DFT results

## Mg6Ir (Cmcm, No. 63)
r²SCAN results
volume of the unit cell (Z = 4): 565.3 Å³

## ε-Bi2O3 (Pccn)
MACE-MPA-0 (machine-learned potential) results
remark: doubtful: it relaxed to a cell whose proportions differ from the given one's by over 8%
volume of the unit cell: 414.6 Å³
number of atoms in the cell: 20

## CsSbF6 (R-3, No. 148)
SevenNet-l3i5 (machine-learned potential) results
volume of the unit cell (hexagonal axes): 472.1 Å³
number of atoms in the cell: 24

## TiSn2GeO8 (P-1, No. 2)
MACE-MPA-0 (machine-learned potential) results
volume of the unit cell (12 atoms): 136.3 Å³
volume per atom: 11.36 Å³

## KSr2O6I (R-3, No. 148)
SevenNet-l3i5+D3(BJ) (machine-learned potential) results
volume of the unit cell (hexagonal axes): 468.1 Å³
number of atoms in the cell: 30

## η-AuSn4 (Ccce, No. 68)
optB86b-vdW results
volume of the unit cell: 512.2 Å³
number of atoms in the cell: 20

## Ba2Zn2SiGe (P-6m2, No. 187)
GGA-PBEsol results
volume of the unit cell: 157.5 Å³
number of formula units Z: 1

## villiaumite (NaF)
PBE+D3 results
volume of the unit cell (8 atoms): 101.1 Å³

## TiCoB3 (Cmcm, No. 63)
r2SCAN+rVV10 results
volume of the unit cell (Z = 4): 162.6 Å³
volume per atom: 8.128 Å³

## Sr2HfZrO6 (I4/m, No. 87)
HSE results
volume of the unit cell: 274.2 Å³
number of formula units Z: 2

## ZrOTe (P4/nmm, No. 129)
r²SCAN results
volume of the unit cell: 124.0 Å³
number of formula units Z: 2
volume per atom: 20.67 Å³

## V5Au7 (C2/m, No. 12)
MACE-MPA-0 (machine-learned potential) results
volume of the unit cell (Z = 2): 386.9 Å³